Sr3TeO6 in R-3
functional: DFT (PBEsol)
net magnetic moment: 0.00 μB per formula unit

TlBi(AsO4)2 in I-4
functional: r2SCAN+rVV10
net magnetic moment: 0.00 μB per formula unit

CoPt5 in Cmmm
functional: WC
net magnetic moment: 3.44 μB per formula unit

TiFe$_{3}$Na$_{3}$O$_{8}$ in P2/m
functional: r2SCAN+U
net magnetic moment: 0.00 μB per formula unit

MnAs in Pnma
functional: DFT (r2SCAN)
remark: doubtful: this method may have relaxed the cell to another structure than the given one
net magnetic moment: 3.67 μB per formula unit

Ni$_{6}$YSi$_{6}$ in P-4b2
functional: DFT (r2SCAN)
net magnetic moment: 0.00 μB per formula unit

TaMnCa$_{2}$O$_{6}$ in P2$_{1}$/m
functional: EV93
remark: other calculations of this phase find no net moment
net magnetic moment: 4.0 μB per formula unit

Pd$_{5}$VSi in P4/mmm
functional: LDA+SOC
remark: another spin order may be lower
net magnetic moment: 1.33 μB per formula unit

NdYO$_{4}$ in Cm
functional: DFT (r2SCAN)
remark: 4f moments left out
net magnetic moment: 0.00 μB per formula unit

KV4O10 in Cmcm
functional: r2SCAN+rVV10
remark: in its own antiferromagnetic order
net magnetic moment: 0.00 μB per formula unit

Tl2GeF6 in Fm-3m
functional: r2SCAN+rVV10
net magnetic moment: 0.00 μB per formula unit

FeSrBaF$_{6}$ in Aea2
functional: DFT (r2SCAN)
remark: another spin order may be lower
net magnetic moment: 4.00 μB per formula unit